Computed values

* BaSrPb (Pnma): r2SCAN meta-GGA bulk modulus 24 GPa
* NaSr₂OsO₆ (P2₁/c), recoil-free γ-ray resonance absorption by osmium-189: r2SCAN meta-GGA Os isomer shift relative to a ¹⁸⁹Ir source -1.98 mm/s
* Lu₂ZnS₄ (Fd3̄m): r2SCAN meta-GGA high-frequency dielectric constant ε_∞ (r2SCAN) 5.99
* CaZrO₃/BiScO₃ interface, strained to CaZrO₃ (001): a dielectric-dependent hybrid + spin-orbit coupling valence-band edge of CaZrO₃ above that of BiScO₃ -1.318 eV, calculated E_g(CaZrO₃) 6.155 eV, calculated E_g(BiScO₃) 3.502 eV
* Li₂GeF₆ (P4₂/mnm), arsenic at the germanium position (As_Ge): r2SCAN with HSE06 band edges (remark: further charges may be stable) full width at half maximum of the emission band at 300 K for hole capture at charge -1 0.91 eV
* non-crystalline Y₀.₃₈Al₀.₃₄Hf₀.₂₈O₀.₇₅₃N₀.₅₉₁: r2SCAN+rVV10 (remark: a learned potential made the glass) harmonic lattice specific heat C_V at 500 K 0.456 J g⁻¹ K⁻¹, harmonic lattice specific heat C_V at 600 K 0.472 J g⁻¹ K⁻¹
* Zn₂GeSiAs₄ (I4̄2m), n-type conduction: HSE06 + spin-orbit coupling Seebeck coefficient at 900 K and a carrier concentration of 1e+18 cm⁻³ -149 μV K⁻¹, Seebeck coefficient at 900 K and a carrier concentration of 1e+19 cm⁻³ -255 μV K⁻¹, Seebeck coefficient at 900 K and a carrier concentration of 1e+20 cm⁻³ -134 μV K⁻¹
* K₅PaS₅ (C2/m): r2SCAN+rVV10 formation energy from the elements -1.58 eV atom⁻¹
* RhCuAl2 (Cmme): r2SCAN meta-GGA reflectivity at 450 nm 50 %, reflectivity at 550 nm 54 %, reflectivity at 633 nm 55 %, reflectivity at 650 nm 55 %
* beta-GaS (P6₃/mmc), neutral gallium-site vacancy (V_Ga), Ga-rich chemical potentials: r2SCAN+rVV10 unrelaxed E_form 4.44 eV
* AgInW₂O₈ (P2/c), at a temperature of 600 K: r2SCAN meta-GGA frequency ω at which the normalized cumulative κ_L of 100 nm grains reaches 50% 62 cm-1, frequency ω at which the normalized cumulative κ_L of 100 nm grains reaches 90% 448 cm-1
* C16H14O4 (P-1): r2SCAN+rVV10 formation energy from the elements -0.23 eV atom⁻¹